Simulation summary

Q: What does the learned potential PET-MAD, at its own relaxed structure and not DFT's give for Cu<sub>11</sub>Sn<sub>14</sub> (P-3)?
A: The volume V after geometry optimisation with a machine-learned force field is 23.70 Å³/atom, the ML-potential energy of formation for structures optimised with the same potential is 0.120 eV/atom and the machine-learned force field energy above the hull of competing phases at MLFF-optimised geometries is 120 meV per atom.

Q: What does the learned potential PET-OMATPES, at its own relaxed structure and not DFT's give for GdO (Pnma)?
A: The volume V after geometry optimisation with a machine-learned force field is 20.95 Å³/atom, the ML-potential energy of formation for structures optimised with the same potential is -2.991 eV/atom and the machine-learned force field energy above the hull of competing phases at MLFF-optimised geometries is 122 meV per atom.

Q: What does the learned potential PET-MAD, at its own relaxed structure and not DFT's give for Hf<sub>2</sub>ON<sub>2</sub> (Pnma)?
A: The volume V after geometry optimisation with a machine-learned force field is 10.85 Å³/atom, the ML-potential energy of formation for structures optimised with the same potential is -2.369 eV/atom and the machine-learned force field energy above the hull of competing phases at MLFF-optimised geometries is 99 meV per atom.

Task: estimate the the learned potential PET-MAD, at its own relaxed structure and not DFT's result for TiF<sub>4</sub> (P-42<sub>1</sub>m).
Answer: volume V after geometry optimisation with a machine-learned force field 12.99 Å³/atom, ML-potential energy of formation for structures optimised with the same potential -3.627 eV/atom and machine-learned force field energy above the hull of competing phases at MLFF-optimised geometries -556 meV per atom
When TiF4 (Pnma) is measured, the formation enthalpy is -1650.1 kJ/mol (298 K).